First-principles data

Crystal & Space group & Case & Method & Remark & Result \\
\hline
GeMgO$_6$Te & P$\bar{3}$1c & point defect Va$_\text{Te}$ & HSE06 & further charges may be stable & transition level above valence band (+3/+2) 1.60 eV; transition level below conduction band (+3/+2) 3.13 eV; transition level above valence band (+2/0) 1.65 eV; transition level below conduction band (+2/0) 3.08 eV; transition level above valence band (0/-1) 2.99 eV; transition level below conduction band (0/-1) 1.74 eV \\
orthorhombic strontium tin oxide & Pnma & point defect F$_\text{O}$, direct coordinates 0.49 0.25 0.57, Wyckoff symbol 4c & HSE06 & further charges may be stable & transition level above valence band (+1/0) 3.51 eV; transition level below conduction band (+1/0) 0.02 eV \\
I$_2$K$_2$ORb$_2$ & I4/mmm & point defect Ba$_\text{K}$ & HSE06 & further charges may be stable & transition level above valence band (+1/0) 2.30 eV; transition level below conduction band (+1/0) 0.14 eV \\
monoclinic diarsenic triselenide & P2$_1$/c & substitutional vanadium impurity at the arsenic site, Wyckoff position 4e at (0.11, 0.18, 0.49) & HSE06 & - & transition level above valence band (+1/0) 0.21 eV; transition level below conduction band (+1/0) 1.79 eV; transition level above valence band (0/-1) 1.26 eV; transition level below conduction band (0/-1) 0.74 eV \\
α-trisilicon tetranitride & - & point defect Si$_\text{N}$, Wyck. 2a, frac. coords. 0 0 0.29 & r2SCAN with HSE06 band edges & further charges may be stable & transition level above valence band (+1/0) 3.93 eV; transition level below conduction band (+1/0) 2.21 eV; transition level above valence band (0/-1) 4.44 eV; transition level below conduction band (0/-1) 1.70 eV \\
ordered Mg$_{0.5}$Cd$_{0.5}$SnAs$_2$ & I$\bar{4}$ & point defect Li$_\text{Cd}$ & r2SCAN+rVV10 with HSE06 band edges & - & transition level above valence band (0/-1) 0.02 eV; transition level below conduction band (0/-1) 0.82 eV \\
Sr2GaAlSe5 & Cmc21 & interstitial H & r2SCAN+rVV10 with HSE06 band edges & further charges may be stable & transition level above valence band (+1/-1) 1.44 eV; transition level below conduction band (+1/-1) 0.83 eV \\
LaNb$_7$O$_{12}$ & P2$_1$/c & point defect F$_\text{O}$, Wyck. 2a, frac. coords. 0 0 0 & HSE06 & further charges may be stable & transition level above valence band (+1/0) 0.89 eV; transition level below conduction band (+1/0) 0.32 eV \\
strontium selenite (SrSeO$_3$) & P2$_1$/c & point defect H$_\text{i}$ & HSE06 & - & transition level above valence band (+1/-1) 3.35 eV; transition level below conduction band (+1/-1) 2.53 eV \\
β-dialuminium titanium pentaoxide & Cmcm & point defect Ga$_\text{Ti}$ & r2SCAN with HSE06 band edges & further charges may be stable & transition level above valence band (0/-1) 1.34 eV; transition level below conduction band (0/-1) 3.42 eV \\
LaSbSrTe & R3m & point defect La$_\text{Sr}$ & r2SCAN+rVV10 with HSE06 band edges & - & transition level above valence band (+1/0) 0.90 eV; transition level below conduction band (+1/0) 0.01 eV \\
La2Si2O7 & C2/m & N on O's site, site 2c at 0 0 0.5 & r2SCAN with HSE06 band edges & - & transition level above valence band (+1/0) 1.19 eV; transition level below conduction band (+1/0) 5.03 eV; transition level above valence band (0/-1) 2.38 eV; transition level below conduction band (0/-1) 3.84 eV \\
Sr4Se3S & P4/mmm & Cr on Sr's site, site 2h at 0.5 0.5 0.25 & HSE06 & - & transition level above valence band (+1/0) 1.06 eV; transition level below conduction band (+1/0) 2.04 eV; transition level above valence band (0/-1) 2.46 eV; transition level below conduction band (0/-1) 0.64 eV \\
sodium metaphosphate (NaPO$_3$) & P$\bar{1}$ & point defect H$_\text{i}$ & HSE06 & - & transition level above valence band (+1/-1) 4.35 eV; transition level below conduction band (+1/-1) 2.85 eV \\
Ca2Zr3O8 & C2/m & interstitial H & r2SCAN with HSE06 band edges & - & transition level above valence band (+1/-1) 4.28 eV; transition level below conduction band (+1/-1) 1.12 eV \\
zinc selenite (ZnSeO$_3$) & Pnma & point defect C$_\text{O}$, crystallographic site 8d, x/a = 0.19, y/b = 0.08, z/c = 0.37 & r2SCAN with HSE06 band edges & further charges may be stable & transition level above valence band (-1/-2) 2.78 eV; transition level below conduction band (-1/-2) 2.40 eV \\
SrCuScSe2S & Cmcm & interstitial H & r2SCAN with HSE06 band edges & - & transition level above valence band (+1/-1) 1.13 eV; transition level below conduction band (+1/-1) 0.48 eV \\
sulvanite copper niobium sulfide & - & point defect H$_\text{i}$ & DD-RSH-CAM & further charges may be stable & transition level above valence band (+1/-1) 2.07 eV; transition level below conduction band (+1/-1) 1.16 eV \\
bixbyite diindium trioxide & Ia$\bar{3}$ & Ga$_\text{In}$–O$_\text{i}$ center & r²SCAN & Ga_In–O_i(-2) is lower with its parts further apart; at or just beyond a band edge in HSE06 & transition level above valence band (0/-2) 2.00 eV \\
ordered Sc$_{0.25}$Al$_{0.75}$N & Cm & point defect Al$_\text{N}$, Wyck. 2a, frac. coords. 0.3 0 0.29 & r2SCAN with HSE06 band edges & - & transition level above valence band (0/-1) 3.43 eV; transition level below conduction band (0/-1) 1.60 eV; transition level above valence band (-1/-2) 4.07 eV; transition level below conduction band (-1/-2) 0.96 eV \\
HfO$_4$Sn & Cmmm & point defect Er$_\text{Hf}$ & r2SCAN with HSE06 band edges & further charges may be stable; 4f levels left out & transition level above valence band (0/-1) 0.63 eV; transition level below conduction band (0/-1) 3.48 eV \\
polar orthorhombic hafnium(IV) oxide & Pca2$_1$ & point defect O$_\text{i}$ & HSE06 & - & transition level above valence band (+2/0) 0.90 eV; transition level below conduction band (+2/0) 5.18 eV; transition level above valence band (0/-2) 2.33 eV; transition level below conduction band (0/-2) 3.75 eV \\
InAl4Sb5 & Imm2 & Sb vacancy, site 2b at 0 0.5 0.22 & HSE06 & further charges may be stable & transition level above valence band (+1/-1) 0.73 eV; transition level below conduction band (+1/-1) 0.87 eV; transition level above valence band (-1/-3) 1.41 eV; transition level below conduction band (-1/-3) 0.19 eV \\
Al$_2$Ca$_2$Hf$_2$O$_9$ & Pbcn & point defect Li$_\text{Ca}$ & r2SCAN with HSE06 band edges & further charges may be stable & transition level above valence band (0/-1) 1.54 eV; transition level below conduction band (0/-1) 5.30 eV \\